- AuNbTiMn (space group P4mm): GGA-PBEsol minimum optical phonon frequency ω_min at the Γ point (imaginary modes negative) 117.0 cm^-1